Computed values

| Compound | Symmetry | Method | Remark | Result |
|---|---|---|---|---|
| Ca<sub>2</sub>B<sub>5</sub>C<sub>7</sub> | No. 25 | r2SCAN meta-GGA | - | magnetic moment 0.00 μB/formula unit |
| TiCrGeC | No. 164 | r2SCAN meta-GGA | - | net moment per formula unit 0.00 μB |
| AgMgGaTe<sub>3</sub> | No. 20 | HSE06+D3 | - | magnetic moment 0.00 μB/formula unit |
| Hf<sub>2</sub>NiGa<sub>3</sub> | No. 166 | r2SCAN meta-GGA | - | M<sub>tot</sub> per f.u. 0.00 μ_B |
| SrPu(BO3)2 | R-3 | r2SCAN meta-GGA | - | total magnetic moment per formula unit 4.0 μB |
| Ba<sub>2</sub>TbSbO<sub>6</sub> | No. 225 | DFT-LDA | other calculations of this phase find no net moment | net magnetic moment 6.0 μB per formula unit |
| Ba<sub>2</sub>MnSe<sub>3</sub> | No. 62 | r2SCAN+rVV10 | - | magnetic moment per formula unit 0.00 μB |
| ScMgAlH<sub>8</sub> | No. 3 | r2SCAN meta-GGA | - | net magnetic moment 0.00 μB/formula unit |
| CoRhZnSn | No. 216 | r2SCAN meta-GGA | - | total spin moment per formula unit 0.00 μB |
| K<sub>2</sub>S<sub>3</sub> | No. 36 | r2SCAN meta-GGA | - | magnetic moment 0.00 μB/formula unit |
| WC-type ZrSe | - | r2SCAN+rVV10 | - | magnetic moment 0.00 μB per formula unit |
| BaNi2Ge2O7 | I4/mmm | r2SCAN meta-GGA | not the ground state | total magnetic moment 4.00 μB per formula unit |
| SrAgF<sub>4</sub> | No. 140 | r2SCAN meta-GGA | - | magnetic moment 0.00 μB per formula unit |
| NpS | Fm-3m | DFT-LDA | another spin order may be lower | net magnetic moment 3.54 μB per formula unit |
| Cu<sub>2</sub>AlSe<sub>3</sub> | No. 9 | HSE06 hybrid DFT | - | M<sub>tot</sub> per f.u. 0.20 μ_B |
| Sc<sub>5</sub>In<sub>2</sub>Pb<sub>2</sub> | No. 64 | r2SCAN meta-GGA | - | magnetic moment per formula unit 0.00 μB |
| ZrFe<sub>6</sub>Si<sub>3</sub>Ge<sub>3</sub> | No. 156 | DFT-LDA | not the ground state | magnetic moment 6.61 μB per formula unit |
| Ir<sub>3</sub>PtNi<sub>2</sub> | No. 156 | vdW-DF-cx | another spin order may be lower | total magnetic moment 1.50 μB per formula unit |
| Fe<sub>6</sub>Ga<sub>2</sub>N | No. 225 | r2SCAN+SOC | other calculations of this phase find no net moment | magnetic moment 14.81 μB per formula unit |
| UCoGe | No. 62 | r2SCAN meta-GGA | the magnetic order is undecided | magnetic moment per formula unit 1.14 μB |
| Rb<sub>4</sub>IrO<sub>4</sub> | No. 12 | TPSS | other calculations of this phase find no net moment | net moment 1.00 μB/formula unit |
| NiAsO<sub>3</sub> | No. 14 | r2SCAN+U | - | magnetic moment 0.00 μB per formula unit |
| Ni3In | Pm-3m | HSE06 hybrid DFT | - | magnetic moment per formula unit 1.38 μB |
| CdMn<sub>2</sub>Br<sub>6</sub> | No. 12 | HSE06 hybrid DFT | other calculations of this phase find no net moment | net magnetic moment 10.00 μB per formula unit |